Simulation summary

formula & symmetry & method & result \\
\hline
lithium scandate & I4$_1$/amd, no. 141 & r²SCANh & unit-cell volume 161.3 Å³; number of formula units Z 4 \\
beta-InSe & P63/mmc & PBEsol+D3(BJ) & unit-cell volume 225.0 Å³; number of formula units Z 4 \\
zirconium nitride bromide & P$\bar{3}$m1, no. 164 & r²SCAN+rVV10 & unit-cell volume 118.0 Å³; number of formula units Z 2 \\
CrNiB2 & Amm2 & r2SCAN meta-GGA & unit-cell volume (8 atoms) 64.88 Å³ \\
ordered AlP$_{0.6}$As$_{0.4}$ & R3m, no. 160 & PET-OMat-S (machine-learned potential) & unit-cell volume (hexagonal axes, 30 atoms) 656.9 Å³ \\
KAgF3 & Pm-3m & SevenNet-l3i5 (machine-learned potential) & unit-cell volume (Z = 1) 85.02 Å³ \\
ZrTiSi2 & Amm2 & optB86b-vdW & unit-cell volume 130.2 Å³; number of atoms in the cell 8 \\
La2O2SSe & Cmc21, #36 & DFT (PBEsol) & unit-cell volume 468.8 Å³; number of atoms in the cell 24; volume per atom 19.53 Å³ \\
CsRbPdI$_4$ & I$\bar{4}$m2, no. 119 & r²SCAN+rVV10 & unit-cell volume (14 atoms) 654.2 Å³; volume per atom 46.73 Å³ \\
YSc$_3$GaN$_5$ & R3m, no. 160 & PET-OMat-S (machine-learned potential) & unit-cell volume (hexagonal axes) 354.0 Å³; number of formula units Z 3 \\
YAlN$_2$ & P4/mmm, no. 123 & r2SCAN meta-GGA & unit-cell volume 48.29 Å³; number of formula units Z 1 \\
Mg4O3F2 & C2/m & PBEsol+D3 & unit-cell volume (Z = 2) 187.1 Å³ \\
bridgmanite (MgSiO3) & Pnma & r2SCAN meta-GGA & unit-cell volume 162.4 Å³; number of atoms in the cell 20 \\
C$_6$H$_7$ClCoN$_2$O$_3$ & P2$_1$/c, no. 14 & r²SCAN+rVV10 & unit-cell volume (Z = 4) 806.4 Å³ \\
L21 LuCu$_2$In & - & r2SCAN meta-GGA & unit-cell volume 273.6 Å³; number of atoms in the cell 16 \\
nickeline (nickel arsenide) & P6$_3$/mmc, no. 194 & r²SCAN+rVV10 & unit-cell volume 55.80 Å³; number of formula units Z 2 \\
Al$_2$Ga$_4$As$_3$Sb$_3$ & P3m1, no. 156 & PET-OMat-S+D3(BJ) (machine-learned potential) & unit-cell volume (12 atoms) 309.0 Å³; volume per atom 25.75 Å³ \\
SnZrS2Se2 & P-3m1 & PET-OMat-S+D3(BJ) (machine-learned potential) & unit-cell volume (Z = 1) 140.2 Å³ \\
PdPbSe & Pca2$_1$, no. 29 & MACE-MPA-0 (machine-learned potential) & unit-cell volume 279.0 Å³; number of formula units Z 4 \\
BaIr$_2$Sn$_2$ & P4/nmm, no. 129 & SCAN & unit-cell volume (10 atoms) 227.4 Å³ \\
LaGa$_3$Ge & Cmcm, no. 63 & r2SCAN meta-GGA & unit-cell volume 420.0 Å³; number of formula units Z 4 \\
Cs2ThBr2Cl4 & C2/m & r²SCAN+rVV10 & unit-cell volume 619.4 Å³; number of atoms in the cell 18 \\
Ge$_2$N$_2$O & Cmc2$_1$, no. 36 & PET-OMAD-S (machine-learned potential) & unit-cell volume (Z = 4) 276.4 Å³ \\
C15 TiCo$_2$ & Fd$\bar{3}$m, no. 227 & DFT (PBEsol) & unit-cell volume 282.7 Å³; number of formula units Z 8 \\
ordered In$_{0.5}$Ga$_{1.5}$GeS & C2, no. 5 & r2SCAN meta-GGA & unit-cell volume (16 atoms) 374.6 Å³ \\
3C-silver & - & RPBE & unit-cell volume 73.93 Å³; number of atoms in the cell 4 \\
Ga$_2$Al$_4$As$_3$Sb$_3$ & Pm, no. 6 & PBE+D3(BJ) & unit-cell volume 310.3 Å³; number of atoms in the cell 12; volume per atom 25.86 Å³ \\
Re$_3$B & Cmcm, no. 63 & revTPSS & unit-cell volume (16 atoms) 194.7 Å³ \\
MgTlF$_3$ & Pm$\bar{3}$m, no. 221 & DFT (PBEsol) & unit-cell volume 67.75 Å³; number of atoms in the cell 5 \\
NaCl-type cerium antimonide & - & PET-OMat-S (machine-learned potential) & unit-cell volume (Z = 4) 268.5 Å³; volume per atom 33.57 Å³ \\
ScTi$_2$Al$_3$ & Imma, no. 74 & r2SCAN meta-GGA & unit-cell volume (Z = 4) 412.1 Å³ \\
KAgPtF$_6$ & P312, no. 149 & OFR2 & unit-cell volume (9 atoms) 153.5 Å³ \\